Q: What does r²SCAN+U give for Mo2Si4O23P4 (P-1) (temperature: 300 K)?
A: The cubic anharmonic force as a percentage of the harmonic force at classical thermal displacements is 13.

Task: estimate the DFT (r2SCAN) result for Hf2ZrNi4As4 (Pm) (at 300 K).
Answer: cubic anharmonic force as a percentage of the harmonic force at classical thermal displacements 17, four-phonon percentage of the total scattering rate of heat-carrying phonons 4 and percentage of κ_lat carried by phonon coherences 3

Q: What does DFT (r2SCAN) give for CuYSeS (P3m1) (temperature: 300 K)?
A: The cubic anharmonic force as a percentage of the harmonic force at classical thermal displacements is 22, the four-phonon percentage of the total scattering rate of heat-carrying phonons is 11 and the percentage of κ_lat carried by phonon coherences is 3.

Q: What does r²SCAN+U give for SrV2P4O14 (P-1) (temperature: 600 K)?
A: The cubic anharmonic force as a percentage of the harmonic force at classical thermal displacements is 19, the four-phonon percentage of the total scattering rate of heat-carrying phonons is 24 and the percentage of κ_lat carried by phonon coherences is 39.

Q: What does DFT (r2SCAN) give for CuB2S4O16 (P-1) (temperature: 300 K)?
A: The cubic anharmonic force as a percentage of the harmonic force at classical thermal displacements is 13.

Task: estimate the DFT (r2SCAN) result for Na6WP4 (P63mc) (at 300 K).
Answer: cubic anharmonic force as a percentage of the harmonic force at classical thermal displacements 21, four-phonon percentage of the total scattering rate of heat-carrying phonons 6 and percentage of κ_lat carried by phonon coherences 11

Q: What does DFT (r2SCAN) give for AlScZn3O6 (R3m) (temperature: 300 K)?
A: The cubic anharmonic force as a percentage of the harmonic force at classical thermal displacements is 18, the four-phonon percentage of the total scattering rate of heat-carrying phonons is 7 and the percentage of κ_lat carried by phonon coherences is 1.

Task: estimate the DFT (r2SCAN) result for double perovskite ScBa2SbO6 (temperature: 300 K).
Answer: cubic anharmonic force as a percentage of the harmonic force at classical thermal displacements 15, four-phonon percentage of the total scattering rate of heat-carrying phonons 6 and percentage of κ_lat carried by phonon coherences 3